Computed values

HSE predicts that NaSbI4 (P2/c) has a calculated band-gap energy of 2.7 eV. HSEsol predicts that ordered Mg$_{0.2}$Hg$_{0.2}$Zn$_{0.6}$S (R3m) has a calculated band-gap energy of 1.9 eV. HSE gives Li2Mg2RuPdSn2 (P-4m2) a calculated band-gap energy of 0.0 eV. r²SCAN predicts that ordered ZnGeP$_{0.5}$As$_{1.5}$ (P1) ([100] axis strained by +2%, remaining dimensions unchanged) has a calculated band-gap energy of 0.0 eV. r²SCAN gives ordered Sc$_{0.25}$Ga$_{0.25}$Al$_{0.5}$N (Pmm2) (+1.5% (001) biaxial strain) a calculated band-gap energy of 3.1 eV. GGA-PBEsol gives YGaSn (P6/mmm) (lattice fixed to that of PuGaSn) a calculated band-gap energy of 0.0 eV. r²SCAN predicts that LaYGa$_6$ (P4/mmm) has a calculated band-gap energy of 0.0 eV. GGA-PBEsol gives ordered CdS$_{0.75}$Te$_{0.25}$ (R3m) a calculated band-gap energy of 0.0 eV. HSE predicts that BaSrSi (F$\bar{4}$3m) has a calculated band-gap energy of 0.6 eV. HSE predicts that CdGeAsP (Cc) has a calculated band-gap energy of 1.0 eV. r2SCAN+D4 gives AlSe (Pnnm) a calculated band-gap energy of 1.9 eV. HSE predicts that LiSmS$_2$ (R$\bar{3}$m) (remark: 4f levels left out) has a calculated band-gap energy of 2.7 eV. HSE predicts that Cs$_2$RbInP$_2$ (Ibam) has a calculated band-gap energy of 1.6 eV. r2SCANh gives ordered Sn$_{0.8}$Ge$_{0.2}$Te$_{0.8}$Se$_{0.2}$ (R3m) a calculated band-gap energy of 0.5 eV. LDA (VWN) predicts that SrMgCu$_2$Ga$_2$ (P$\bar{3}$m1) has a calculated band-gap energy of 0.0 eV. HSE gives the (11$\bar{2}$0) face of Hf$_3$O (P6$_3$22) (8.3 Å thick) a calculated band-gap energy of 0.0 eV. SCAN0 gives CdHgSe2 (P3m1) (4 + 4 superlattice) a calculated band-gap energy of 1.1 eV. GW (G0W0@PBE) predicts that BeZnTe$_2$ (Pmc2$_1$) has a calculated band-gap energy of 2.5 eV. r2SCAN+D4 gives TbB (R-3m) (remark: 4f levels left out) a calculated band-gap energy of 0.0 eV. r2SCAN+rVV10 gives ZrSeTe (P2$_1$/m) (at p = 2 GPa) a calculated band-gap energy of 0.0 eV. HSE gives In3Ga2P5 (Imm2) a calculated band-gap energy of 1.7 eV. HSE gives Hf$_3$TaC (Pm$\bar{3}$m) a calculated band-gap energy of 0.0 eV. SOGGA predicts that AsF$_4$ (P1) (at p = 4.5 GPa) has a calculated band-gap energy of 4.2 eV. HSE gives MnFePtNi$_3$ (P4mm) a calculated band-gap energy of 0.0 eV.